Computed values

r²SCAN run on Ca2Au6Sn (space group P-3m1) finished: magnetic moment = 0.00 μB per formula unit
r²SCAN run on cubic ZrRuSb (space group F-43m) finished: magnetic moment = 0.00 μB/formula unit
GGA-PBE run on cubic LaRu3C (space group Pm-3m) finished: total magnetic moment = 0.00 μB per formula unit
r²SCANh run on ordered inverse spinel MgGa2O4 (space group P4_122) finished: total spin moment per formula unit = 0.00 μB
r²SCAN run on orthorhombic FePtMn2Ni4 (space group Amm2) (remark: another spin order may be lower) finished: total magnetization = 13.4 μB per formula unit
GGA-PBEsol run on tetragonal Mn2CoGa3 (space group P4/mmm) finished: magnetic moment = 0.00 μB per formula unit
r²SCAN+rVV10 run on SnTe3 (space group P4/mmm) finished: net magnetic moment = 0.00 μB per formula unit
r²SCAN run on cubic Mo6ZnSi (space group Pm-3) finished: net magnetisation per formula unit = 0.00 μB
GGA-PBEsol run on CoMn (space group P4/mmm) (remark: doubtful: it relaxed to a cell whose proportions differ from the given one's by over 8%) finished: total magnetic moment = 0.00 μB per formula unit
GGA-PBEsol run on cubic SrVO3 (space group Pm-3m) (remark: doubtful: the k-mesh, or the interpolation on it, may be too coarse) finished: magnetic moment = 0.32 μB per formula unit
r²SCAN run on NaYFe6O8 (space group R-3) finished: net moment per formula unit = 0.00 μB
GGA-PBEsol run on monoclinic CaUSi4 (space group Cm) (remark: not the ground state) finished: magnetic moment = 2.07 μB per formula unit
r²SCAN run on orthorhombic TlAuZrTe3 (space group Cmc2_1) finished: magnetic moment = 0.00 μB per formula unit
BEEF-vdW run on tetragonal AgNbMoO6 (space group P-42_1m) finished: magnetic moment = 0.00 μB/formula unit
r²SCAN run on hexagonal Ti2GeN (space group P6_3/mmc) finished: net magnetisation per formula unit = 0.00 μB
HSE06 run on cubic Ac2O3 (space group Ia-3) finished: magnetic moment = 0.00 μB/formula unit
r²SCAN run on monoclinic NiIr3Si4 (space group Pm) finished: total magnetic moment = 0.00 μB per formula unit
r²SCAN run on tetragonal ScMgAu3 (space group I4mm) finished: magnetic moment per formula unit = 0.00 μB
r²SCAN+D3(BJ) run on Magnéli phase V8O15 finished: total magnetic moment = 10.00 μB per formula unit
r²SCAN+rVV10 run on Tl4V2O7 (space group P-3m1) finished: magnetic moment per formula unit = 0.00 μB
HSE06+D3 run on trigonal Cu2S (space group P-3m1) finished: total spin moment = 0.00 μB/formula unit
PBE+U run on rhombohedral Ba2VTeO6 (space group R-3m) finished: total spin moment = 0.00 μB per formula unit
r²SCAN run on orthorhombic NbPtAl (space group Imma) finished: net magnetisation per formula unit = 0.00 μB
r²SCAN run on Na2Co2Ge2O7 (space group Ama2) finished: total magnetic moment = 0.00 μB per formula unit